r2SCAN predicts that Sr3Zn2In3 in #63 has a bulk modulus of 37 GPa.
r2SCAN predicts that PdAuAl in #63 has a resistivity times mean free path along worst axis of 12.5 ×10⁻¹⁶ Ω m².
PBEsol gives Mo2PtCu in #25 a lowest optical phonon at the zone centre (negative if imaginary) of 91.42 cm⁻¹.
HSE06 predicts that the (100) surface plane of V2SiO4 in #62 (top layer V, then 2 O, from the bulk band edges) has a surface electron affinity of 0.51 eV.
r2SCAN+rVV10 predicts that Pm-3m FeNi3(100) on P4/nmm ZrS(001) has a work of separation of 2.62 J/m², a shortest distance across of 2.36 Å and a contact potential of 1.44 eV.
r2SCAN predicts that Mg4Pt15Zn in P4/mmm has a nearest neighbours (Pt–Pt) of 2.75 Å, a nearest neighbours (Pt–Zn) of 2.75 Å and a nearest neighbours (Mg–Pt) of 2.77 Å.
rMS-RPBEl predicts that Ti2Fe3Al in #123 ([001] axis strained uniaxially by +2%) has a density of states within about 0.2 eV of the Fermi level of 0.709 states/eV per atom, an energy relative to the unstrained cell of 4.014 meV/atom and a uniaxial stress, positive in tension of 5.953 GPa.
r2SCAN gives GeSiON2 in P21 (at 300 K) a lattice thermal conductivity of 46 W/(m K), an isotopically pure lattice thermal conductivity of 48 W/(m K), a lattice thermal conductivity in 100 nm grains of 16 W/(m K), a lattice thermal diffusivity of 24 mm²/s, an isochoric heat capacity of 1.96 MJ/(m³ K) and a heat capacity weighted anharmonic linewidth percent of frequency of 0.56.
ensemble Monte Carlo (on r2SCAN's valleys corrected by HSE06) predicts that SrZn2P2 in #164 has a maximum drift velocity of electrons of 1.19 10⁷ cm/s, a field at which electrons reach 90% of their maximum velocity of 87 kV/cm, an electron mobility along the field by Monte Carlo of 200 cm²/(V s), a mean energy of electrons at 100 kV/cm of 0.148 eV, a mean velocity of electrons over their first 50 nm at 100 kV/cm of 1.16 10⁷ cm/s and a drift velocity of electrons at 100 kV/cm of 1.14 10⁷ cm/s.
r2SCAN with HSE06 band edges predicts that a niobium-on-titanium substitution in rhombohedral BaTiO3 (remark: further charges may be stable) has a unpaired electrons (charge +1) of 0.00 and a unpaired electrons (charge 0) of 1.
r2SCAN+rVV10 gives Na2YGaI6 in R3 an energy above hull of 54 meV/atom, a cohesive energy of 3.10 eV/atom, a density of 4.19 g/cm³ and a formation energy with spin-orbit coupling of -1.250 eV/atom.
r2SCAN gives Fe9Al3S16 in #115 a largest atomic moment of 3.59 μB, a magnetisation of 0.00 T, a size of the spin polarisation at Fermi level of 0.00 % and a lead of parallel spins over the best other order of -172 meV per magnetic atom.
mBJ gives Mg7S5Se2 in #166 (under biaxial strain of -0.8% in the (0001) plane) a calculated smallest direct gap of 3.879 eV.
r2SCAN with HSE06 band edges predicts that a dysprosium-on-lanthanum substitution in BaLa2ZnS5 in #140 has a unpaired electrons outside 4f shells (charge +1) of 1 and a unpaired electrons outside 4f shells (charge 0) of 0.00.
PBEsol+SOC gives Y2AlSi3 in #44 (remark: doubtful: it includes the strain energy of another functional's geometry) a formation energy of -0.63 eV/atom.
r2SCAN+U predicts that Sr2La2Cr3MoO12 in C2/m has an electron mass (along a) of 1.3 m_e, an electron mass (along b) of 4.1 m_e and an electron mass (normal to the ab plane) of 29 m_e.
PBEsol predicts that V3MoSi2 in #42 has a bulk modulus of 215 GPa.
r2SCAN+D3(BJ) gives a phosphorus-on-bismuth substitution (5-fold site) in BiAt in #12 (substituted fraction x = 1/12) a substitution energy of 1.50 eV.
r2SCAN gives CaPdUO6 in P-31c a mean Bader basin volume (Ca) of 12.3 Å³, a mean Bader basin volume (Pd) of 11.0 Å³, a mean Bader basin volume (U) of 14.4 Å³ and a mean Bader basin volume (O) of 14.5 Å³.
DD-RSH-CAM predicts that O vacancy in InGaO3 in R-3 (remark: further charges may be stable) has a transition level above valence band (+2/+1) of 3.60 eV, a transition level below conduction band (+2/+1) of 0.89 eV, a transition level above valence band (+1/0) of 3.69 eV and a transition level below conduction band (+1/0) of 0.79 eV.
r2SCAN+U predicts that BaMo2O2(P2O7)2 in #14 has a bulk over shear modulus of 1.71, a longitudinal sound speed of 5.67 km/s, a transverse sound speed of 3.25 km/s, a mean sound speed of 3.61 km/s, a Debye temperature of 454 K and a minimum lattice thermal conductivity of 1.2 W/(m K).
r2SCAN predicts that La6InGa2 in #71 has a nearest neighbours (Ga–Ga) of 2.61 Å, a nearest neighbours (La–Ga) of 3.09 Å and a nearest neighbours (La–In) of 3.38 Å.
r2SCAN+rVV10 gives Na2DyTmTe4 in P2/m an electron mass (at 3° from a) of 0.40 m_e, an electron mass (along b) of 0.41 m_e and an electron mass (at 3° from the normal to the ab plane) of 0.66 m_e.
r2SCAN+rVV10 predicts that Ba2MgBiAs in #36 has a highest phonon frequency of 245 cm-1, a highest longitudinal phonon frequency at gamma of 245 cm-1, a mean phonon frequency of 112 cm-1, a Debye temperature of the mean phonon frequency of 214 K, a widest phonon gap of 17 cm-1 and a zero point energy of 20.8 meV/atom.